Formula, Symmetry, Method, Result, experiment
CaLa2SnO6, R-3, r²SCAN, mass density 6.11 g/cc; energy above the convex hull of competing phases 32 meV per atom; cohesive energy of the solid 6.11 eV per atom, -
cubic ErAuSb, "F4̄3m, cubic", r2SCAN+rVV10, mass density 10.77 g/cc; energy above the convex hull of competing phases 201 meV per atom; DOS at E_F 0.64 per eV per atom, -
Ru3OsSi4, R3, r²SCAN, mass density 9.58 g/cc; energy above the convex hull of competing phases -6 meV per atom; cohesive energy of the solid 6.30 eV per atom, -
tetragonal Ta₂Se, "P4/nmm, tetragonal", r2SCAN+rVV10, mass density 12.94 g/cc; cohesive energy of the solid 7.00 eV per atom; DOS at E_F 0.621 per eV per atom, -
TlI, Fm-3m, r2SCAN+rVV10, mass density 6.55 g/cc; energy above the convex hull of competing phases 20 meV per atom; cohesive energy of the solid 2.61 eV per atom, "TlI (Cmcm): density = 7098 kg/m³, or 7.098 g/cm³ (288 K), cohesive energy = 2.1 eV per atom"
monoclinic antimony trioxide, "P2₁/c, monoclinic", r2SCAN+rVV10, mass density 5.69 g/cc; cohesive energy of the solid 4.25 eV per atom, "Sb2O3 (orthorhombic, Pccn): density = 5.7 g/cm³ (approximate); Sb2O3 (phase not stated): cohesive energy = 4.0547 eV per atom (0 K)"
hexagonal gadolinium diboride, "P6/mmm, hexagonal", PBE, mass density 7.99 g/cc; cohesive energy of the solid 5.87 eV per atom; DOS at E_F 0.45 per eV per atom, density = 7.92 g/cm³ (hexagonal)
BaCl2, P4/nmm, r²SCAN, mass density 3.79 g/cc; energy above the convex hull of competing phases 55 meV per atom; cohesive energy of the solid 4.44 eV per atom, "BaCl2 (Pnma): density = 3.9 g/cm³ (298 K), cohesive energy = 1282 kJ/mol (298.15 K, enthalpy of atomisation at 298 K)"
RbVF3, Pm-3m, r2SCAN+U, mass density 4.37 g/cc; energy above the convex hull of competing phases -25 meV per atom, -
cubic cadmium cobaltite, "Fd3̄m, cubic", r²SCAN, mass density 6.73 g/cc; energy above the convex hull of competing phases -10 meV per atom; cohesive energy of the solid 4.44 eV per atom, -
hexagonal ScZrTaB₆, "P6̄m2, hexagonal", r²SCAN, mass density 7.28 g/cc; cohesive energy of the solid 7.07 eV per atom; DOS at E_F 0.09 per eV per atom, -
orthorhombic K₂CdO₂, "Pbcn, orthorhombic", r²SCAN, mass density 3.88 g/cc; energy above the convex hull of competing phases -22 meV per atom; cohesive energy of the solid 2.99 eV per atom, -
orthorhombic Cs₂Cu₃InS₄, "C222, orthorhombic", r²SCAN, mass density 4.99 g/cc; energy above the convex hull of competing phases 74 meV per atom; cohesive energy of the solid 3.51 eV per atom, -
cubic KFe(CN)₃, "Fm3̄m, cubic", r2SCAN+rVV10, mass density 2.38 g/cc; energy above the convex hull of competing phases 80 meV per atom; cohesive energy of the solid 5.59 eV per atom, -
tetragonal LaMg₂Si₂, "P4/mmm, tetragonal", r²SCAN, mass density 3.73 g/cc; energy above the convex hull of competing phases -26 meV per atom; cohesive energy of the solid 3.86 eV per atom; DOS at E_F 0.30 per eV per atom, -
BaGa3Sn, I4mm, r²SCAN, mass density 6.19 g/cc; energy above the convex hull of competing phases 18 meV per atom; cohesive energy of the solid 3.23 eV per atom; DOS at E_F 0.23 per eV per atom, -